Simulation summary

Q: What does r2SCAN give for Cu2Nb8O21 [C2/m]?
A: The unit cell volume (Z = 2) is 682.0 Å³ and the volume per atom is 11.00 Å³.

Q: What does HSEsol+SOC give for La3Cu2Sn4 [C2/m]?
A: The unit cell volume is 462.8 Å³ and the number of formula units Z is 2.

Q: What does r2SCAN give for HfRh2Cu [Fm-3m]?
A: The unit cell volume (16 atoms) is 237.0 Å³.

Task: estimate the r2SCAN result for lithium dititanate [P2/m].
Answer: unit cell volume 175.9 Å³ and number of atoms in the cell 18

Q: What does HSEsol give for cesium titanium bromide [Fm-3m]?
A: The unit cell volume is 1211 Å³ and the number of formula units Z is 4.

Task: estimate the PBE result for V2GaSn2 [Cmce].
Answer: unit cell volume (Z = 8) 717.6 Å³

Q: What does r2SCAN give for Pb [Fm-3m]?
A: The unit cell volume (4 atoms) is 124.7 Å³.

Q: What does LDA give for Cd3S2Se [P-3m1]?
A: The unit cell volume (Z = 1) is 120.3 Å³.

Task: estimate the PET-OMAD-S (machine-learned potential) result for Ti2Ag2Cu2AlGa [P-4m2].
Answer: unit cell volume (8 atoms) 117.5 Å³ and volume per atom 14.69 Å³

Q: What does r2SCAN give for LaIrGe2Si [Imm2]?
A: The unit cell volume is 193.9 Å³ and the number of formula units Z is 2.

Q: What does PBEsol give for InAl4Sb5 [I-4]?
A: The unit cell volume is 602.8 Å³ and the number of formula units Z is 2.

Q: What does PBEsol give for La2AgAuO4 [P-1]?
A: The unit cell volume is 142.2 Å³ and the number of formula units Z is 1.

Q: What does vdW-DF-cx give for SnGeO4 [P2_1/c]?
A: The unit cell volume is 123.1 Å³ and the number of formula units Z is 2.

Task: estimate the LDA result for HfFeAuSi2 [I-4m2].
Answer: unit cell volume (10 atoms) 145.0 Å³

Task: estimate the r2SCAN result for Heusler Fe2GaV.
Answer: unit cell volume 181.6 Å³ and number of formula units Z 4

Q: What does CHGNet 0.3.0 (machine-learned potential) give for MgFeO3 [R-3]?
A: The unit cell volume (hexagonal axes) is 312.4 Å³ and the number of formula units Z is 6.

Q: What does PBEsol give for Fe13In3 [Amm2]?
A: The unit cell volume (32 atoms) is 407.4 Å³.

Q: What does r2SCAN give for NiAs-type TiSb [P63/mmc]?
A: The unit cell volume is 88.20 Å³ and the number of formula units Z is 2.

Task: estimate the revPBE result for anatase titanium dioxide.
Answer: unit cell volume 142.7 Å³ and number of atoms in the cell 12

Q: What does PBEsol give for marcasite iron ditelluride [Pnnm]?
A: The unit cell volume (Z = 2) is 121.9 Å³ and the volume per atom is 20.31 Å³.

Task: estimate the LDA result for Co2Pd7 [P-31m].
Answer: unit cell volume 121.3 Å³, number of atoms in the cell 9 and volume per atom 13.47 Å³

Task: estimate the r2SCAN result for KBa3Sr4Ir4Ta4O24 [P-3m1].
Answer: unit cell volume (40 atoms) 532.0 Å³

Q: What does HSE12 give for BaSrIn2Al2 [P4mm]?
A: The unit cell volume (6 atoms) is 180.3 Å³.

Q: What does vdW-DF-cx give for Nb3WAl2C2 [P3m1]?
A: The unit cell volume (8 atoms) is 113.3 Å³.